Computed values

We ran PBEsol on BaNiSn2 (space group R-3m) and found that its unit cell volume (hexagonal axes) is 314.5 Å³ and its number of formula units Z is 3. We ran r2SCAN on tetragonal RuBe8Ge3Si4P16 (space group I-4) and found that its conventional cell volume (Z = 2) is 1088 Å³. We ran MACE-MPA-0 (machine-learned potential) on SrLaAgS2Se (space group Cmcm) and found that its unit cell volume (Z = 4) is 644.3 Å³ and its volume per atom is 26.85 Å³. We ran MS0 on monoclinic TaSe2 (tantalum diselenide) (space group P21/c) and found that its cell volume V (Z = 4) is 275.7 Å³. When WC-type niobium mononitride is calculated with r2SCAN, the volume of the conventional unit cell is 21.72 Å³ and the number of atoms in the cell is 2. When rhombohedral In7NSb6 (space group R3m) is calculated with PBEsol, the unit cell volume (hexagonal axes) is 1336 Å³ and the number of formula units Z is 3. We ran MACE-MPA-0 (machine-learned potential) on trigonal GeTaCSn (space group P3m1) and found that its cell volume is 148.7 Å³, its number of formula units Z is 2 and its volume per atom is 18.58 Å³. When cubic PaCo2 (space group Fd-3m) is calculated with r2SCAN, the volume of the unit cell is 337.7 Å³ and the number of atoms in the cell is 24.